First-principles data

Crystal  Symmetry  Functional  Result
In3PtBa  #107  DFT-r2SCAN  unit-cell volume (10 atoms) 270.7 Å³
RbCsH2Cl4  #97  PBEsol+D3  unit-cell volume 430.4 Å³; number of atoms in the cell 16
GeBiSbS4  I-4m2  PET-OMat-S (machine-learned potential)  unit-cell volume (14 atoms) 342.9 Å³
BeMgSi2P4  #82  DFT-r2SCAN  unit-cell volume (16 atoms) 300.2 Å³
Ga3RhP2  #156  r2SCAN+rVV10  unit-cell volume (78 atoms) 1439 Å³; volume per atom 18.45 Å³
CsRbPt  F-43m  DFT-r2SCAN  unit-cell volume (12 atoms) 510.1 Å³
Cr2Hf2C3  #12  DFT-r2SCAN  unit-cell volume 165.1 Å³; number of atoms in the cell 14; volume per atom 11.79 Å³
CuLiKF5  #38  DFT-HSE06  unit-cell volume (16 atoms) 215.5 Å³; volume per atom 13.47 Å³
Ni8PtFe3  #12  DFT-PBEsol  unit-cell volume 266.5 Å³; number of formula units Z 2; volume per atom 11.11 Å³
IrPSe  #198  DFT-r2SCAN  unit-cell volume 197.9 Å³; number of formula units Z 4
Rb2Te2  #189  r2SCAN+rVV10  unit-cell volume 559.6 Å³; number of formula units Z 3
HgCs2F4  #139  MACE-MPA-0+D3(BJ) (machine-learned potential)  unit-cell volume (14 atoms) 320.4 Å³; volume per atom 22.89 Å³